Simulation summary

compound & space group & theory & electric field gradient (EFG) V$_{zz}$ at manganese nuclei [×10²¹ V/m²] & manganese electric field gradient (EFG) asymmetry parameter & magnitude of e²qQ/h at the Mn site [MHz] & maximum manganese nuclear quadrupole resonance (NQR) frequency [MHz] & electric field gradient (EFG) V$_{zz}$ at cobalt nuclei [×10²¹ V/m²] & cobalt electric field gradient (EFG) asymmetry parameter \\
\hline
Mn$_2$CoRu & P4/mmm & r2SCAN & 0.06 & 0.00 & 0.511 & 0.153 & 1.57 & 0.00 \\